DFT results

At the HSE06 hybrid DFT level, Cs$_3$Fe$_2$Br$_9$ in P6$_3$/mmc, hexagonal shows a magnitude of the largest Fe magnetic moment within atomic spheres of 4.03 Bohr magnetons and a magnitude of the largest Br magnetic moment within atomic spheres of 0.14 Bohr magnetons.

At the HSE06 hybrid DFT level, Na$_3$Fe$_2$PdO$_6$ in C2/m, monoclinic shows a magnitude of the largest Fe magnetic moment within atomic spheres of 4.03 Bohr magnetons, a magnitude of the largest Pd magnetic moment within atomic spheres of 0.56 Bohr magnetons and a magnitude of the largest O magnetic moment within atomic spheres of 0.38 Bohr magnetons.

According to HSE06 hybrid DFT, HfCoCuSn in F-43m has a magnitude of the largest Co magnetic moment within atomic spheres of 1.62 Bohr magnetons.

At the HSE06 hybrid DFT level, LaNb$_4$S$_8$ in C2/m, monoclinic shows a magnitude of the largest Nb magnetic moment within atomic spheres of 0.43 Bohr magnetons.

According to HSE06 hybrid DFT, VO$_2$ (vanadium dioxide) in Pca2$_1$, orthorhombic has a magnitude of the largest V magnetic moment within atomic spheres of 0.81 Bohr magnetons.

According to HSE06 hybrid DFT, K$_4$NaCe$_3$Se$_8$ in R$\bar{3}$m, rhombohedral has a magnitude of the largest Ce magnetic moment within atomic spheres of 0.99 Bohr magnetons.

At the HSE06 hybrid DFT level, Ba$_8$Pt$_4$Sc$_3$O$_{18}$ in Pm$\bar{3}$m, cubic shows a magnitude of the largest Pt magnetic moment within atomic spheres of 0.14 Bohr magnetons.

At the HSE06 hybrid DFT level, FeBPO$_4$(OH)$_2$ in P3$_2$21, trigonal shows a magnitude of the largest Fe magnetic moment within atomic spheres of 3.51 Bohr magnetons.

According to HSE06 hybrid DFT, AgNi$_3$O$_2$F$_6$ in P$\bar{3}$m1, trigonal has a magnitude of the largest Ni magnetic moment within atomic spheres of 1.10 Bohr magnetons, a magnitude of the largest O magnetic moment within atomic spheres of 0.27 Bohr magnetons and a magnitude of the largest Ag magnetic moment within atomic spheres of 0.13 Bohr magnetons.

At the HSE06 hybrid DFT level, Cu$_2$MnTi$_3$(PO$_4$)$_6$ in P1, triclinic shows a magnitude of the largest Mn magnetic moment within atomic spheres of 3.31 Bohr magnetons and a magnitude of the largest Cu magnetic moment within atomic spheres of 0.60 Bohr magnetons.

At the HSE06 hybrid DFT level, Cs2MnCl5 in I4mm shows a magnitude of the largest Mn magnetic moment within atomic spheres of 3.69 Bohr magnetons.

According to HSE06 hybrid DFT, PaZrSe$_4$ in C2/m, monoclinic has a magnitude of the largest Pa magnetic moment within atomic spheres of 0.92 Bohr magnetons.

At the HSE06 hybrid DFT level, Ag$_3$IrBr$_2$F$_6$ in C2/m, monoclinic shows a magnitude of the largest Ir magnetic moment within atomic spheres of 0.84 Bohr magnetons and a magnitude of the largest F magnetic moment within atomic spheres of 0.13 Bohr magnetons.

According to HSE06 hybrid DFT, Na$_2$FeRuO$_6$ in P2$_1$/c, monoclinic has a magnitude of the largest Fe magnetic moment within atomic spheres of 3.97 Bohr magnetons, a magnitude of the largest Ru magnetic moment within atomic spheres of 0.54 Bohr magnetons and a magnitude of the largest O magnetic moment within atomic spheres of 0.12 Bohr magnetons.

According to HSE06 hybrid DFT, TlCeMgCl6 in P-31c has a magnitude of the largest Ce magnetic moment within atomic spheres of 0.98 Bohr magnetons.

At the HSE06 hybrid DFT level, Sr$_3$CuPtO$_6$ in C2/c, monoclinic shows a magnitude of the largest Cu magnetic moment within atomic spheres of 0.71 Bohr magnetons.

According to HSE06 hybrid DFT, K$_3$NaVCl$_6$ in R$\bar{3}$c, rhombohedral has a magnitude of the largest V magnetic moment within atomic spheres of 2.50 Bohr magnetons.

According to HSE06 hybrid DFT, AgPb$_5$Br$_{12}$ in C2/m, monoclinic has a magnitude of the largest Ag magnetic moment within atomic spheres of 0.33 Bohr magnetons and a magnitude of the largest Br magnetic moment within atomic spheres of 0.13 Bohr magnetons.

According to HSE06 hybrid DFT, VCl$_2$F$_2$ in P2/c, monoclinic has a magnitude of the largest V magnetic moment within atomic spheres of 0.83 Bohr magnetons.

At the HSE06 hybrid DFT level, Ba$_3$YTi$_2$O$_8$ in P$\bar{1}$, triclinic shows a magnitude of the largest Ti magnetic moment within atomic spheres of 0.46 Bohr magnetons.

According to HSE06 hybrid DFT, BaFeP$_2$O$_7$ in P2$_1$/c, monoclinic has a magnitude of the largest Fe magnetic moment within atomic spheres of 3.42 Bohr magnetons.

At the HSE06 hybrid DFT level, KBaFeF$_6$ in P312, trigonal shows a magnitude of the largest Fe magnetic moment within atomic spheres of 4.14 Bohr magnetons.

According to HSE06 hybrid DFT, CsCdRuBr$_6$ in C2, monoclinic has a magnitude of the largest Ru magnetic moment within atomic spheres of 0.81 Bohr magnetons.

According to HSE06 hybrid DFT, NaPdSnO$_4$ in Imma, orthorhombic has a magnitude of the largest Pd magnetic moment within atomic spheres of 0.56 Bohr magnetons and a magnitude of the largest O magnetic moment within atomic spheres of 0.14 Bohr magnetons.